DFT results

ZrSeI (Pmmn) by r2SCAN+rVV10 → optical dielectric constant (real part, 633 nm) 7.6, imaginary part of the relative permittivity at 633 nm 2.4